DFT results

- ordered Na0.5Li2.5Sb (space group #160): DFT (r2SCAN) unit-cell volume (hexagonal axes) 464.9 Å³, number of atoms in the cell 24
- CaCuPH (space group P63mc): MACE-MPA-0 (machine-learned potential) cell volume (8 atoms) 126.0 Å³
- fluorite-type SiO2 (space group #225): MACE-MPA-0+D3(BJ) (machine-learned potential) unit-cell volume 94.10 Å³, number of atoms in the cell 12
- Ca3OsN3 (space group #176): DFT (r2SCAN) cell volume V 233.5 Å³, number of formula units Z 2
- ZrPb2 (space group #63): MACE-MPA-0 (machine-learned potential) volume of the conventional unit cell 304.3 Å³, number of atoms in the cell 12
- Hf4C2AsTe (space group #187): optB88-vdW cell volume V 134.3 Å³, number of atoms in the cell 8, volume per atom 16.78 Å³
- W3Ru3AlSi2 (space group #189): DFT-PBE unit-cell volume (9 atoms) 131.0 Å³, volume per atom 14.55 Å³
- La2Pt4Ge3Bi (space group #115): DFT (r2SCAN) volume of the conventional unit cell 208.8 Å³, number of atoms in the cell 10, volume per atom 20.88 Å³
- Rb3Tl2Br5 (space group #12): r2SCAN+rVV10 conventional cell volume 767.2 Å³, number of formula units Z 2
- AlB2-type CaSi2: rVV10 cell volume V 62.41 Å³, number of atoms in the cell 3
- Ag2NiSn (space group #216): DFT-PBEsol volume of the conventional unit cell 256.9 Å³, number of formula units Z 4, volume per atom 16.05 Å³
- CsRb3P2F10 (space group Pmm2): DFT (r2SCAN) volume of the unit cell (16 atoms) 311.4 Å³
- V6MoFe (space group #123): MACE-MPA-0 (machine-learned potential) volume of the unit cell 107.0 Å³, number of atoms in the cell 8
- PtAg7 (space group #225): revTPSS unit cell volume 521.9 Å³, number of formula units Z 4, volume per atom 16.31 Å³
- Cu4TiTe4 (space group I-42m): DFT (r2SCAN) unit cell volume (Z = 2) 427.7 Å³, volume per atom 23.76 Å³
- CoSe (space group P4/nmm): DFT-PBEsol volume of the unit cell 68.28 Å³, number of formula units Z 2, volume per atom 17.07 Å³
- MnHg2In4Pb2 (space group #12): DFT (r2SCAN) unit-cell volume (18 atoms) 458.3 Å³
- FeLiOS (space group #129): DFT-PBEsol (remark: not the ground state) cell volume 99.99 Å³, number of atoms in the cell 8
- Ti4W (space group #11): DFT (r2SCAN) volume of the conventional unit cell (10 atoms) 168.2 Å³
- CsKNaI3 (space group #12): DFT (r2SCAN) cell volume V 1079 Å³, number of atoms in the cell 24, volume per atom 44.97 Å³
- LaY2AlO6 (space group #156): DFT-PBEsol unit cell volume 128.4 Å³, number of formula units Z 1, volume per atom 12.84 Å³
- TiSnTaS6 (space group P3m1): rVV10 unit cell volume (9 atoms) 189.5 Å³
- MgCdPb2As4 (space group #82): hybrid DFT (HSE06) unit cell volume (16 atoms) 472.4 Å³
- NbMo2Pt2Al6 (space group #8): hybrid DFT (HSE06) (remark: doubtful: this method may have relaxed the cell to another structure than the given one) unit cell volume (Z = 2) 337.2 Å³